Ti3V2Sn3 (P63/mcm, hexagonal) | r2SCAN | root-mean-square Fermi velocity 1.95 10⁵ m/s | plasma frequency along a 1.19 eV | plasma frequency along b 1.19 eV | plasma frequency along c 2.28 eV
NiAl5 (I4/mcm) | r2SCAN | root-mean-square Fermi velocity 7.19 10⁵ m/s | plasma frequency along a 3.88 eV | plasma frequency along b 3.88 eV | plasma frequency along c 5.47 eV
ZrTaC2 (R-3m, rhombohedral) | r2SCAN | root-mean-square Fermi velocity 8.10 10⁵ m/s | plasma frequency along a 6.06 eV | plasma frequency along b 6.06 eV | plasma frequency along c 6.60 eV